GGA-PBEsol gives Co3Pd2Ru2 [No. 12] a formation energy of 0.17 eV/atom. GGA-PBEsol gives AsCl6Na2Rb [No. 148] a formation energy of -1.45 eV/atom. r²SCAN gives V5CAs3 [P63/mcm] a formation energy of -0.51 eV/atom. GGA-PBEsol predicts that AgInPd2Sc4 [No. 166] has a formation energy of -0.62 eV/atom. r²SCAN predicts that Ti3Si [Pm-3m] has a formation energy of -0.44 eV/atom. r²SCAN+rVV10 predicts that N5Y4Zr [No. 87] has a formation energy of -2.04 eV/atom. r²SCAN+rVV10 gives Br6K2NaTl [No. 14] a formation energy of -1.40 eV/atom. r²SCAN gives BCaNPt [No. 129] a formation energy of -1.15 eV/atom. LDA gives AgIn4Ni [No. 123] (remark: doubtful: it includes the strain energy of another functional's geometry) a formation energy of -0.10 eV/atom. SCAN predicts that Ba3BeO4 [No. 167] has a formation energy of -2.89 eV/atom. r²SCAN predicts that Ca6SiGeO2 [Fm-3m] has a formation energy of -1.69 eV/atom. r²SCAN gives AgBGe2O6 [No. 15] a formation energy of -1.71 eV/atom. r²SCAN predicts that AgAu2YZn2 [No. 164] has a formation energy of -0.51 eV/atom. r²SCAN+rVV10 gives ReSe10Ta4 [No. 8] a formation energy of -0.85 eV/atom. r²SCAN predicts that C17Si16 [No. 157] has a formation energy of -0.24 eV/atom. SevenNet-0 (machine-learned potential) gives FeIr3Ta4 [No. 139] a formation energy of -0.43 eV/atom. AM05 predicts that Ba6Ge25 [No. 213] has a formation energy of -0.31 eV/atom. MACE-MPA-0 (machine-learned potential) predicts that AsLiSr [No. 194] has a formation energy of -1.03 eV/atom. r²SCAN+SOC predicts that ScV2N [Cmmm] has a formation energy of -0.83 eV/atom. r²SCAN+rVV10 gives C5H9N9O2S [No. 2] a formation energy of -0.03 eV/atom. HSE06 gives AlCuSTe [No. 9] a formation energy of -0.70 eV/atom. r²SCAN+U predicts that Gd2Mo2O7 [No. 88] has a formation energy of -2.91 eV/atom. r²SCAN predicts that AuPd6Ti [No. 123] has a formation energy of -0.39 eV/atom. r²SCAN predicts that PY2 [No. 62] has a formation energy of -1.16 eV/atom.